KLiVF6 (C2) was studied in r²SCAN+U shifted to the HSE06 gap, where its refractive index at long wavelengths equals 1.47, its electronic permittivity equals 2.16, its refractive index at 589 nm equals 1.48, its birefringence at long wavelengths equals 0.018, its birefringence at 589 nm equals 0.019 and its Abbe number equals 47. Within r2SCAN, Al2GeS (I-42d) (at 600 K) is found to have a frequency below which heat is carried in 100 nm grains (50%) of 76 cm-1 and a frequency below which heat is carried in 100 nm grains (90%) of 175 cm-1. BaNiIrP2 (I-4m2) was studied in r2SCAN, where its colour CIELAB (L*) equals 62, its colour CIELAB (a*) equals 7, its colour CIELAB (b*) equals -2 and its colour CIELAB (C*) equals 7. Im-3m Nb(100) on Pc Ag2ZnSiS4(010) was studied in r²SCAN+rVV10, where its shortest distance across equals 2.39 Å and its interface dipole equals -0.954 eV. Within r²SCAN with HSE06 band edges, Ta3Sn on SiGe(001) (remark: this method failed its lab check) is found to have an electron barrier of 0.79 eV and a hole barrier of 0.25 eV. Within MACE-MPA-0 (machine-learned potential), Pd2CuSn4 (C2/m) is found to have a bulk modulus of 65 GPa. Within r²SCAN+rVV10, Pb (111) on Ta-terminated ε-Fe2N-structured Ta2N (0001) is found to have a work of separation of 2.52 J/m², a work of adhesion (at most twice the metal's surface energy) of 0.93 J/m², a contact angle of 0 degrees and a spacing of 2.45 Å. Within HISS, HfNbC2 (P-6m2) is found to have a lowest optical phonon at the zone centre (negative if imaginary) of 213.8 cm⁻¹.